First-principles data

With HSE06 + SOC, we obtain for free holes in Zn$_{3}$Se$_{2}$S (space group Cc, monoclinic) a highest power factor over relaxation time (300 K) of 8.4 ×10¹⁰ W/(m K² s), a highest power factor over relaxation time (600 K) of 29 ×10¹⁰ W/(m K² s) and a highest power factor over relaxation time (900 K) of 52 ×10¹⁰ W/(m K² s).
With r2SCAN + SOC, we obtain for conduction electrons in chalcopyrite ZnSnSb$_{2}$ (remark: The undoped crystal's own electrons and holes change the coefficient by 10 μV/K or more up to 10¹⁹ per cm³ at 600 K and up to 10¹⁹ at 900 K, and the second set's often at heavier doping and lower temperature too. Those values hang on the gap, and on giving electrons and holes the same relaxation time. r2SCAN usually makes a gap too narrow) a highest power factor over relaxation time (with a coefficient of at least 100 microvolt per K, 300 K) of 11 ×10¹⁰ W/(m K² s) and a highest power factor over relaxation time (with a coefficient of at least 100 microvolt per K, 600 K) of 39 ×10¹⁰ W/(m K² s).
With r2SCAN + SOC, we obtain for conduction electrons in PbSnTe$_{2}$ (space group P4/mmm, tetragonal) (remark: The undoped crystal's own electrons and holes change the coefficient by 10 μV/K or more up to 10¹⁹ per cm³ at 300 K, up to 10¹⁹ at 600 K and up to 10²⁰ at 900 K, and the second set's often at heavier doping and lower temperature too. Those values, of which some even have their sign reversed, hang on the gap, and on giving electrons and holes the same relaxation time. r2SCAN usually makes a gap too narrow. HSE06 gives these bands a gap of 0.04 eV) a highest power factor over relaxation time (with a coefficient of at least 100 microvolt per K, 600 K) of 9.3 ×10¹⁰ W/(m K² s).
Calculations on electrons in Na2TiF6 (space group P321) with HSE06 + SOC (remark: The electrons are so heavy that they may hop rather than move in bands, which the calculation assumes) yield a highest power factor over relaxation time (300 K) of 0.74 ×10¹⁰ W/(m K² s), a highest power factor over relaxation time (600 K) of 0.56 ×10¹⁰ W/(m K² s) and a highest power factor over relaxation time (900 K) of 0.41 ×10¹⁰ W/(m K² s).